Computed values

Crystal; Space group; Theory; Volume of the unit cell [Å³]; Number of formula units Z
CeScSbH; I4/mmm; DFT-PBE; 333.9; 4